crystal & symmetry & theory & E above hull [meV atom⁻¹] & E$_{coh}$ [eV atom⁻¹] & electronic DOS g(E$_{F}$) [per eV per atom] & unrenormalized Sommerfeld coefficient γ$_{0}$ [mJ/(mol K²)] & ρ [g/cc] & ΔE$_{f}$ with SOC [eV atom⁻¹] \\
\hline
Ag14ZnSn & Amm2 & DFT (r2SCAN) & 21 & 2.79 & 0.29 & 10.9 & 10.05 & 0.015 \\